First-principles data

Sm3ZnO [Cmcm] by r²SCAN (remark: 4f moments left out) → net moment 0.00 μB per formula unit
hexagonal Al3 C3 La1 [P63/mmc, #194] by r²SCAN → net moment 0.00 μB per formula unit
Mg3Pt6Ga2Sb [I4/mmm] by r²SCAN → net moment 0.00 μB per formula unit
rhombohedral Fe1 Sc3 Se6 [R-3, #148] by HSE03 (remark: doubtful: the run may have ended in a false, metastable or unconverged electronic or spin state; another spin order may be lower) → net moment 4.00 μB per formula unit